CuH2O8S2 (space group P2_1/c) was studied in r2SCAN+U+rVV10, where its volume of the unit cell equals 283.1 Å³, its number of formula units Z equals 2 and its volume per atom equals 10.89 Å³. N3OZr4 (space group Pm-3m) was studied in DFT-PBEsol, where its volume of the unit cell equals 94.00 Å³, its number of atoms in the cell equals 8 and its volume per atom equals 11.75 Å³. Within EAM (force field), Al4MoTi (space group Amm2) (remark: doubtful: it relaxed to a cell whose proportions differ from the given one's by over 8%) is found to have a volume of the unit cell of 206.2 Å³ and a number of atoms in the cell of 12. Within DFT-r2SCAN, CeCoGe2 (space group Cmcm) is found to have a volume of the unit cell (Z = 4) of 296.3 Å³. Within SevenNet-0 (machine-learned potential), Rh3Zn (space group Pmmm) is found to have a volume of the unit cell (4 atoms) of 57.03 Å³. Within optB88-vdW, CP4Si2 (space group Aea2) is found to have a volume of the unit cell (28 atoms) of 596.3 Å³ and a volume per atom of 21.30 Å³. Within DFT-HSE06, GdS3Sc (space group Pnma) is found to have a volume of the unit cell (20 atoms) of 430.6 Å³. Within r2SCAN+SOC, Hf3Pd2Sn3 (space group P-62m) is found to have a volume of the unit cell (8 atoms) of 161.8 Å³.